Computed values

Within r2SCAN+rVV10, the Au2O3(110)/Cu3TaSe4(100) interface is found to have an ideal work of separation (W_sep) of 1.07 J/m², a closest atomic contact across the interface of 1.84 Å and an interface dipole potential of 1.67 eV.
Within r2SCAN with HSE06 band edges, BeCu on β-Ga2O3(001) (remark: this method failed its lab check) is found to have a Schottky barrier to the conduction band of -0.13 eV and a Schottky barrier to the valence band of 4.32 eV.
rock-salt CdO ((110)-plane biaxial strain: +1%) was studied in PET-MAD-S 1.6 (machine-learned potential), where its E(ε) − E(0) equals 1.769 meV/atom and its avg. in-plane stress (+ = tension) equals 2.166 GPa.
Ba4Pt2I (R-3m) was studied in r2SCAN+rVV10, where its imaginary part of the interband dielectric function at 3 eV equals 3.3 and its imaginary part of the interband dielectric function at 5 eV equals 3.4.